Simulation summary

PET-OMAD-S (machine-learned potential) gives orthorhombic NbPtRhRu in Pmmm a unit-cell volume (4 atoms) of 58.10 Å³.